First-principles data

* β-Zr: GGA-PBEsol cell volume 43.60 Å³, number of atoms in the cell 2